| compound | symmetry | system | functional | result |
|---|---|---|---|---|
| C2CdN2 | P4_2/mnm, tetragonal | - | HSE06+D3 | m_e* 0.87 m_e |
| SnPb2TeO4Br2 | Amm2 | -1.2% biaxial strain in the (100) plane | DFT (LDA) | calculated direct gap E_g,dir 1.587 eV |